First-principles data

r2SCAN with HSE06 band edges run on Sc2S3 (C2/m, no. 12), Mn-on-Sc substitution (Mn_Sc), site 2a: 0 0 0 finished: no. of unpaired electrons for defect charge +1 = 3, no. of unpaired electrons for defect charge 0 = 4, no. of unpaired electrons for defect charge -1 = 5
BEEF-vdW run on Ru3NiGa2 (P-3m1, no. 164) finished: formation enthalpy = -0.13 eV per atom
DFT-PBEsol run on Ir7Ni (Fm-3m, no. 225) finished: cell volume per atom = 13.8 A^3/atom
DFT-r2SCAN run on K2CeW3O12 (R-3m, no. 166) finished: effective mass of electrons = 18.00 m0